cubic antiperovskite BiCa<sub>3</sub>N, Fe substituting for Ca (Fe<sub>Ca</sub>), optimal growth conditions for forming the defect
functional: r2SCAN with HSE06 band edges
remark: further charges may be stable
formation energy with Fermi level at valence band top (charge +1): 1.17 eV
formation energy with Fermi level at valence band top (charge 0): 1.07 eV
formation energy with Fermi level at valence band top (charge -1): 2.24 eV
formation energy with Fermi level at valence band top (charge -2): 4.04 eV

InZn<sub>8</sub>Au<sub>2</sub> (C2/m, No. 12)
functional: r2SCAN
interband ε2 (0.5 eV): 124
interband ε2 (0.75 eV): 86
interband ε2 (1 eV): 56
interband ε2 (1.25 eV): 48
interband ε2 (1.5 eV): 41
interband ε2 (2 eV): 26

Ag<sub>2</sub>Mg<sub>3</sub>Sr (P6/mmm, No. 191)
functional: r2SCAN
remark: metallic, and in good metals electrons carry most of the heat
electronic thermal conductivity by Wiedemann Franz at 300 K: 70 W/(m K)
bulk over shear modulus: 2.05
longitudinal sound speed: 4.06 km/s
transverse sound speed: 2.21 km/s
mean sound speed: 2.46 km/s
Debye temperature: 253 K
minimum lattice thermal conductivity: 0.56 W/(m K)

Sr<sub>7</sub>ZrB<sub>6</sub>O<sub>18</sub> (R-3, No. 148)
functional: r2SCAN
thermal expansion at 300 K (a): 14.2 ppm/K
thermal expansion at 300 K (b): 14.2 ppm/K
thermal expansion at 300 K (c): -6.3 ppm/K

Zr2(AsO4)2(SO4) (Cc)
functional: r2SCAN
remark: signs depend on the cell's orientation
electrons' part of the Pockels coefficient (r11): 0.13 pm/V
electrons' part of the Pockels coefficient (r31): 0.07 pm/V
electrons' part of the Pockels coefficient (r53): 0.06 pm/V
electrons' part of the Pockels coefficient (r13): 0.12 pm/V
electrons' part of the Pockels coefficient (r62): -0.02 pm/V
electrons' part of the Pockels coefficient (r42): -0.03 pm/V

C<sub>8</sub>H<sub>9</sub>BrOS (P-1, No. 2)
functional: r2SCAN+rVV10
formation energy: -0.07 eV per atom

Fe<sub>2</sub>HfThH<sub>6</sub> (R-3m, No. 166)
functional: r2SCAN
bulk over shear modulus: 1.71
longitudinal sound speed: 5.17 km/s
transverse sound speed: 2.96 km/s
mean sound speed: 3.29 km/s
Debye temperature: 470 K
minimum lattice thermal conductivity: 1.4 W/(m K)

Sr3PbI8 (P-1)
functional: HSE06
calculated band gap: 3.78 eV